compound & symmetry & system & functional & result & lab value \\
\hline
CuAu-ordered InGaP₂ & - & under biaxial strain of -2% in the (001) plane & AM05 & hole mass (harmonic mean over directions) 0.175 m_e; energy relative to the unstrained cell 6.669 meV/atom; mean in-plane stress, positive in tension -2.365 GPa & - \\
BaVMnH₆ & Ima2 & - & r²SCAN & density 4.25 g/cm³; cohesive energy 3.01 eV/atom & - \\
Ho4OsCu3 & Im-3m & - & r²SCAN & density 10.92 g/cm³; energy above competing phases 27 meV/atom; states at Fermi level 0.70 per eV per atom & - \\
Ga₃AlIn₂N₆ & P31m & - & MACE-MPA-0 (machine-learned potential) & formation energy -0.47 eV/atom & - \\
MgAl₂SiP₄ & Cmc2₁ & - & HSE & computed band gap 1.87 eV & - \\
CaHg₃ & Pm3̄m & - & r²SCAN & formation energy -0.41 eV/atom & CaHg3 (P63/mmc): formation enthalpy -180 kJ/mol (298 K, Knudsen effusion mass spectrometry) \\
fluorite-type PtAl2 & Fm-3m & - & GGA-PBE & density of states within about 0.2 eV of the Fermi level 0.397 states/eV per atom; mean Fermi velocity 9.954 10⁵ m/s & - \\
zinc blende BeSe & - & at 4 GPa & GW (G0W0@PBE) & computed band gap 3.62 eV & BeSe (adamantine, F-43m) at ambient pressure: band gap 4.3 eV (300 K) \\
Li₃Ca₄Rh₉B₂ & R3̄m & - & the learned potential PET-MAD, at its own relaxed structure and not DFT's & volume in a learned potential, at its own relaxed structure 15.26 Å³ per atom; formation energy in a learned potential, at its own relaxed structures -0.299 eV per atom; energy above rivals in a learned potential, at its own relaxed structures 162 meV per atom & - \\
Ca₅InSb₂ & I4/mcm & - & r²SCAN+rVV10 & density 3.88 g/cm³; cohesive energy 3.34 eV/atom; states at Fermi level 0.272 per eV per atom & - \\
Sc₂Ni₄Pd₂B & P4/mmm & - & r²SCAN & density 7.87 g/cm³; energy above competing phases 29 meV/atom; cohesive energy 5.15 eV/atom; states at Fermi level 0.54 per eV per atom & - \\
K₂RhC₂ & P3̄m1 & - & r²SCAN+rVV10 & formation energy 0.22 eV/atom & - \\